Computed values

CrSCl (Pmmn) was studied in PBEsol+DMFT, where its max. long-lived d moment (PM state) equals 3.119 μB and its maximum instantaneous local moment of a d shell equals 3.317 μB.
Within AM05, ordered MnCoSi0.5Ge0.5 (P-6m2) (superlattice with 1/1 periodicity) is found to have a density of electronic states g(E) within roughly 0.4 eV on either side of the Fermi level of 0.812 states/eV per atom, a DOS spin polarization near EF of -15.11 % and a maximum local spin moment of 2.292 μB.
Within rigid-ion Morse (force field), ilmenite-type MnGeO3 (R-3) (remark: without LO-TO splitting) is found to have a maximum zone-center phonon frequency (no LO-TO splitting) of 851 cm-1.
Within Boltzmann equation in r2SCAN+rVV10, with Al's mass set to 118.2, CdAlSbTe (R3m) (temperature: 300, mass of: Al, mass: 118.2) is found to have a wave-like tunneling fraction of the lattice thermal conductivity at 300 K from the Boltzmann transport equation in r2SCAN with the mass of one element altered of 0.77 %, a four-phonon scattering fraction for heat-carrying modes at 300 K from the Boltzmann transport equation with r2SCAN and an altered atomic mass for one element of 19.2 %, a mean free path above which phonons carry half of the heat at 300 K (Boltzmann transport equation, r²SCAN, altered mass for one element) of 75.8 nm, a κph,a (300 K, r2SCAN BTE, modified mass for one atomic species) of 7.32 W/(m K), a b-axis lattice thermal conductivity at 300 K (BTE, r2SCAN) with the atomic mass of one element changed of 7.32 W/(m K) and a lattice thermal conductivity along the c axis at 300 K (BTE, r2SCAN, one element's mass modified) of 6.43 W/(m K).